First-principles data

Ti3W2ReSi12 (C222) by r2SCAN → net moment 0.00 μB/atom